Computed values

| formula | symmetry | case | experiment | method | result |
|---|---|---|---|---|---|
| intermetallic MoCuAl | #74 | - | - | EAM (force field) | lowest zone-center optical phonon frequency (negative if imaginary) 30.49 1/cm |
| IrPdZn5 | P4/mmm | - | - | DFT-r2SCAN | D(E_F) with spin-orbit interaction 0.32 per eV per atom |
| Ca₂CuO₂Br₂ | #139 | temperature: 300 K | - | r²SCAN+rVV10 | 50% quantile of the κ_L-weighted phonon frequency distribution for a 100 nm grain size 84 1/cm; 90% quantile of the κ_L-weighted phonon frequency distribution for a 100 nm grain size 304 1/cm |
| Al₄C₂SeS (110) | #82 | Al termination above CSe, from the bulk band edges | - | DFT-r2SCAN | surface ionization potential 5.95 eV |
| copper gallium tin oxide (CuGaSn₃O₈) | #8 | neutral Vac(O) center (site 4 of 6), 26-atom simulation cell | - | v2-sregTM | mean density of states in a window of roughly ±0.4 eV centred on E_F 0.251 states/eV per atom |
| InGaP₂(001) with a Ti₅Si₃ overlayer | - | - | - | DFT-r2SCAN | specific interfacial energy 0.253 J m-2 |
| Cs2EuCl4 | I4/mmm | - | - | r²SCAN+rVV10 | calculated band-gap energy 0.98 eV |
| CrAsTe₄ | #10 | - | - | r²SCAN+rVV10 | ρλ along the worst axis 62.6 ×10⁻¹⁶ Ω m² |
| RbLuBeF6 | P21/m | - | - | DFT-r2SCAN | enthalpy of formation -3.86 eV/atom |
| V6PdSi | Pm-3 | - | - | DFT-r2SCAN | total magnetic moment per atom 0.30 Bohr magnetons per atom |
| C₃F₄ | #60 | - | - | r²SCAN+rVV10 | electron effective mass along the a axis 0.65 m0; effective electron mass in the c direction 0.67 m0; m_e* along b 0.74 m0 |
| cesium potassium aluminum fluoride (CsK₂Al₃F₁₂) | #166 | - | - | DFT-r2SCAN | E_hull 64 meV atom⁻¹; cohesive energy per atom 4.91 eV/atom; D_calc 3.21 g cm⁻³ |
| magnesium zinc cobalt oxide (MgZn₄Co₆O₁₆) | #8 | - | - | r²SCAN+U | Curie point 18 K; mean-field estimate of the ordering temperature 99 K; Θ_CW 86 K; spin wave (SW) bandwidth W_SW 83 meV |
| intermetallic La₃Pd₃Al | #63 | - | - | DFT-r2SCAN | g(E_F) 0.81 per eV per atom |
| C₈H₇CoN₃O₂S₂ | #2 | - | - | r²SCAN+rVV10 | occupation n_2p per N atom 3.3; DOS-weighted average of E − E_VBM over occupied N 2p states -5.13 eV; occupation n_1s per H atom 0.6; DOS-weighted average of E − E_VBM over occupied H 1s states -6.92 eV; occupation n_3p per S atom 4.3; DOS-weighted average of E − E_VBM over occupied S 3p states -3.01 eV |
| PtGeTe | #31 | - | - | optPBE-vdW | enthalpy of formation -0.40 eV/atom |
| Zr₄C₂TeSe | #187 | - | - | DFT-r2SCAN | shear modulus G 103 GPa; modulus of elasticity 252 GPa; Poisson's coefficient ν 0.22; D_calc 7.12 g cm⁻³; K 150 GPa; universal anisotropy 0.06 |
| La₆SbS₅ | #12 | - | - | r²SCAN+rVV10 | V/N 26.8 Å3/atom |
| tungsten zirconium carbide (WZrC₂) | #174 | at the lattice parameters of WTiC₂ | - | MS-PBEl | mean density of states in a window of roughly ±0.4 eV centred on E_F 0.505 states/eV per atom |
| KNH₂SO₃ (010) | #57 | 2 O termination above 2 H | - | DFT-r2SCAN | energy of occupied surface states above the valence band maximum 0.24 eV; average surface stress (f_xx + f_yy)/2 (positive in tension) 0.1 N/m |
| Si (100) | - | Si termination above Si, from the bulk band edges | surface ionisation energy 5.11 eV (single crystal, (100) face, photoelectric yield threshold) | DFT-HSE06 | surface ionization potential 5.37 eV |
| scandium bismuth telluride (Sc₄Bi₃Te) | #65 | - | - | r²SCAN+rVV10 | D_calc 7.36 g cm⁻³; decomposition energy (negative if stable) 13 meV atom⁻¹; cohesive energy per atom 4.36 eV/atom; DOS at E_F 0.31 per eV per atom |
| niobium vanadium antimonide (Nb₃V₃Sb₂) | #155 | - | - | DFT-r2SCAN | enthalpy of formation -0.28 eV/atom |
| Sr2Pd4InSi3 | P-4m2 | - | - | DFT-r2SCAN | Drude plasma frequency 4.61 eV; rms electron group velocity at E_F 5.60 ×10⁵ m/s; ρ_0λ product 13.6 ×10⁻¹⁶ Ω m²; minimum plasma energy ħω_p 3.68 eV; maximum plasma frequency 5.01 eV; electrical resistivity times electron mean free path (ρ·λ) for transport along the best axis 11.1 ×10⁻¹⁶ Ω m² |
| barium copper rhodium fluoride (BaCu₂RhF₈) | #12 | - | - | r²SCAN+U | ρλ along the worst axis 431 ×10⁻¹⁶ Ω m²; transport spin polarisation -100 % |
| zirconium iron platinum silicide (Zr₂FePt₃Si₄) | #115 | - | - | r²SCAN+SOC | magnetic anisotropy energy density 0.15 MJ/m³; magneto-crystalline anisotropy energy E_MCA 0.15 meV per magnetic atom |
| RbLiPtF6 | P-31c | - | - | PET-MAD-S 1.6 (machine-learned potential) | polycrystalline shear wave velocity 1.766 km s⁻¹; Debye temperature from elastic constants 230.7 K |
| zinc tin antimonide (Zn₂SnSb₂) | #108 | - | - | r²SCAN+rVV10 | CIELAB lightness L* 80; CIE 1976 a* coordinate 1; CIELAB yellow-blue coordinate b* -5; chroma in the CIE L*a*b* colour space 5 |
| strontium rhodium silicide (Sr₃Rh₇Si₂) | #166 | - | - | DFT-r2SCAN | average Bader volume per Sr atom 17.2 Å^3; average Bader volume per Rh atom 20.5 Å^3; average Bader volume per Si atom 10.4 Å^3 |
| magnesium manganese oxide (Mg₈Mn₃O₁₁) | #166 | temperature: 300 K | - | r²SCAN+U | a-axis lattice thermal conductivity 14 W/m-K; lattice thermal conductivity along the b axis 14 W/m-K; lattice thermal conductivity along [001] 8.7 W/m-K |
| intermetallic Ru₃GaAl₂ | #65 | - | - | DFT-r2SCAN | bulk elastic modulus 224 GPa |
| CsRbPbSe2 | C2/m | - | - | r²SCAN+rVV10 | ⟨q_Bader⟩(Cs) 0.79 e; ⟨q_Bader⟩(Rb) 0.79 e; ⟨q_Bader⟩(Pb) 0.62 e; ⟨q_Bader⟩(Se) -1.10 e |